According to r2SCAN-L, chalcopyrite CdGeP2 (I-42d) has a unit cell volume of 361.4 Å³ and a number of formula units Z of 4.